When Ba2MnS3 (space group Cmcm) is calculated with r²SCAN+rVV10, the total spin moment is 0.00 μB per formula unit.
We ran HSE06 on LiCrVO₄ (space group No. 74) and found that its total magnetic moment per formula unit is 0.00 μB.
When Fe₄As (space group No. 166) is calculated with r2SCAN, the total spin moment per formula unit is 10.52 μB.
We ran r2SCAN on Mg₂HfTl (space group No. 123) and found that its magnetic moment is 0.00 μB per formula unit.
When La₂CoTiO₆ (space group No. 225) is calculated with rVV10+U (remark: another spin order may be lower), the net magnetic moment per formula unit is 1.0 μB.
We ran r2SCAN on VBr₂ (space group No. 164) (remark: not the ground state) and found that its total magnetic moment is 3.0 μB/formula unit.
When Li₃NiCoO₅ (space group No. 2) is calculated with r²SCAN+U, the total spin moment is 0.00 μB per formula unit.
When LiCdMnCl6 (space group P42nm) is calculated with r²SCAN+U, the total magnetic moment is 0.00 μB/formula unit.